According to RPBE against the same structure, Al2Tc (I4/mmm, tetragonal) (compare: structure) has an energy in RPBE above the lower structure in its try's report of 62 meV per atom.
According to RPBE against the same structure, AsPdSc (P-62m, hexagonal) (compare: structure) has an energy in RPBE above the lower structure in its try's report of 7 meV per atom.
At the RPBE against the same structure level, FLi (P42/mnm, tetragonal) (compare: structure) shows an energy in RPBE above the lower structure in its try's report of -33 meV per atom.